P-type transport in K₂S₃ [Cmc2₁, No. 36] was studied in r2SCAN + spin-orbit coupling, where its Seebeck coefficient at 300 K (doping 1e+18 per cm³) equals 695 μV/K, its Seebeck coefficient at 300 K (doping 1e+19 per cm³) equals 496 μV/K, its Seebeck coefficient at 300 K (doping 1e+20 per cm³) equals 299 μV/K and its Seebeck coefficient at 300 K (doping 1e+21 per cm³) equals 110 μV/K. Within HSE06 + spin-orbit coupling, p-type transport in ZnInGaTe₂Se₂ [P1, No. 1] is found to have a Seebeck coefficient at 300 K (doping 1e+18 per cm³) of 442 μV/K, a Seebeck coefficient at 300 K (doping 1e+19 per cm³) of 254 μV/K, a Seebeck coefficient at 300 K (doping 1e+20 per cm³) of 117 μV/K and a Seebeck coefficient at 300 K (doping 1e+21 per cm³) of 48 μV/K. Within HSE06 + spin-orbit coupling, electron carriers in AgCuAl₂Te₄ [I4̄2m, No. 121] is found to have a Seebeck coefficient at 300 K (doping 1e+18 per cm³) of -290 μV/K, a Seebeck coefficient at 300 K (doping 1e+19 per cm³) of -151 μV/K and a Seebeck coefficient at 300 K (doping 1e+20 per cm³) of -67 μV/K. Within HSE06 + spin-orbit coupling, p-type transport in ZnInGaSe₃S [P1, No. 1] is found to have a Seebeck coefficient at 300 K (doping 1e+18 per cm³) of 479 μV/K, a Seebeck coefficient at 300 K (doping 1e+19 per cm³) of 292 μV/K, a Seebeck coefficient at 300 K (doping 1e+20 per cm³) of 157 μV/K and a Seebeck coefficient at 300 K (doping 1e+21 per cm³) of 64 μV/K. Within r2SCAN + spin-orbit coupling, electron carriers in Ga₃AlP₄ [P4̄3m, No. 215] is found to have a Seebeck coefficient at 300 K (doping 1e+18 per cm³) of -517 μV/K, a Seebeck coefficient at 300 K (doping 1e+19 per cm³) of -321 μV/K, a Seebeck coefficient at 300 K (doping 1e+20 per cm³) of -143 μV/K and a Seebeck coefficient at 300 K (doping 1e+21 per cm³) of -49 μV/K. Within HSE06 + spin-orbit coupling, electron carriers in CaTi₂O₅ [Pmmn, No. 59] is found to have a Seebeck coefficient at 300 K (doping 1e+18 per cm³) of -580 μV/K, a Seebeck coefficient at 300 K (doping 1e+19 per cm³) of -383 μV/K, a Seebeck coefficient at 300 K (doping 1e+20 per cm³) of -194 μV/K and a Seebeck coefficient at 300 K (doping 1e+21 per cm³) of -51 μV/K. Within HSE06 + spin-orbit coupling, electrons in MoZn7 [Fm-3m] is found to have a Seebeck coefficient at 300 K (doping 1e+18 per cm³) of 2 μV/K, a Seebeck coefficient at 300 K (doping 1e+19 per cm³) of 2 μV/K, a Seebeck coefficient at 300 K (doping 1e+20 per cm³) of 2 μV/K and a Seebeck coefficient at 300 K (doping 1e+21 per cm³) of 2 μV/K. Within HSE06 + spin-orbit coupling, p-type transport in orthorhombic BaTiO₃ is found to have a Seebeck coefficient at 300 K (doping 1e+18 per cm³) of 700 μV/K, a Seebeck coefficient at 300 K (doping 1e+19 per cm³) of 502 μV/K, a Seebeck coefficient at 300 K (doping 1e+20 per cm³) of 307 μV/K and a Seebeck coefficient at 300 K (doping 1e+21 per cm³) of 126 μV/K. Electrons in K4ZnAs2 [R-3m] was studied in r2SCAN + spin-orbit coupling, where its Seebeck coefficient at 300 K (doping 1e+18 per cm³) equals -326 μV/K, its Seebeck coefficient at 300 K (doping 1e+19 per cm³) equals -146 μV/K and its Seebeck coefficient at 300 K (doping 1e+20 per cm³) equals -40 μV/K. Within r2SCAN + spin-orbit coupling, p-type transport in NdCuW₂O₈ [P1̄, No. 2] (remark: The undoped crystal's own electrons and holes change the coefficient by 10 μV/K or more up to 10¹⁸ per cm³ at 900 K, and the second set's often at heavier doping and lower temperature too. Those values hang on the gap, and on giving electrons and holes the same relaxation time. r2SCAN usually makes a gap too narrow. In the DFT code and without spin-orbit coupling, HSE06 gives these bands a gap of 2.52 eV) is found to have a Seebeck coefficient at 300 K (doping 1e+18 per cm³) of 674 μV/K, a Seebeck coefficient at 300 K (doping 1e+19 per cm³) of 476 μV/K, a Seebeck coefficient at 300 K (doping 1e+20 per cm³) of 282 μV/K and a Seebeck coefficient at 300 K (doping 1e+21 per cm³) of 113 μV/K. Within r2SCAN + spin-orbit coupling, p-type transport in BaYAgSe₃ [Cmcm, No. 63] is found to have a Seebeck coefficient at 300 K (doping 1e+18 per cm³) of 429 μV/K, a Seebeck coefficient at 300 K (doping 1e+19 per cm³) of 241 μV/K, a Seebeck coefficient at 300 K (doping 1e+20 per cm³) of 110 μV/K and a Seebeck coefficient at 300 K (doping 1e+21 per cm³) of 36 μV/K. Within HSE06 + spin-orbit coupling, electron carriers in Sr₂GaGeN [P2₁/m, No. 11] is found to have a Seebeck coefficient at 300 K (doping 1e+18 per cm³) of -533 μV/K, a Seebeck coefficient at 300 K (doping 1e+19 per cm³) of -336 μV/K, a Seebeck coefficient at 300 K (doping 1e+20 per cm³) of -148 μV/K and a Seebeck coefficient at 300 K (doping 1e+21 per cm³) of -37 μV/K.